When the interface of GaSb with AlSb is measured, the conduction band offset is 0.5 eV (in size, superlattice, photoemission) and the valence band offset is 0.4 eV (in size, superlattice, photoemission). the junction between GaSb and AlSb on a (001) AlAs0.25Sb0.75 substrate was studied in HSE06 + SOC, where its CBO (AlSb relative to GaSb) equals 0.242 eV, its VBO (GaSb relative to AlSb) equals 0.453 eV, its calculated energy gap of GaSb equals 0.650 eV and its calculated energy gap of AlSb equals 1.344 eV. Within r2SCAN meta-GGA, BiMg2IrO8 (bismuth magnesium iridium oxide) in Cmmm, orthorhombic is found to have a DOS at EF with SOC of 0.13 per eV per atom. Within vdW-DF-cx, BiSb4Te2 in R-3m is found to have a density of 7.22 g cm⁻³ and a total DOS at the Fermi energy of 0.45 per eV per atom. Within HSE06+BSE, CaTiF6 (calcium titanium fluoride) in R-3m, rhombohedral is found to have a binding energy of the lowest zero-momentum exciton of 3.046 eV, an energy of the first bright exciton of 4.293 eV and a refractive index at 589 nm including excitonic effects of 1.648. LiTi2CO2 in P63/mmc was studied in r2SCAN meta-GGA, where its magnetization M equals 0.03 μ_B/atom. Electron transport in SrGe2O5 in C2/c, monoclinic was studied in r²SCAN + SOC, where its maximum PF/τ at 300 K equals 2.4 ×10¹⁰ W/(m K² s), its maximum PF/τ at 600 K equals 6.7 ×10¹⁰ W/(m K² s) and its maximum PF/τ at 900 K equals 12 ×10¹⁰ W/(m K² s). Within r²SCAN+U, cubic perovskite SrFeO3 in Pm-3m is found to have a 3d-projected electron count per Fe site in the occupied bands of 5.6, an iron 3d band centre (filled states only, Fermi level at zero) of -6.08 eV, a 2p-projected electron count per O site in the occupied bands of 5.1 and an oxygen 2p band centre (filled states only, Fermi level at zero) of -2.62 eV. CrMn2Ni9 intermetallic in P4/mmm, tetragonal was studied in r2SCAN meta-GGA, where its 3d-projected electron count per Cr site in the occupied bands equals 5.2, its chromium 3d band centre (filled states only, Fermi level at zero) equals -2.15 eV, its 3d-projected electron count per Mn site in the occupied bands equals 5.7, its manganese 3d band centre (filled states only, Fermi level at zero) equals -2.56 eV, its 3d-projected electron count per Ni site in the occupied bands equals 8.8 and its nickel 3d band centre (filled states only, Fermi level at zero) equals -2.18 eV.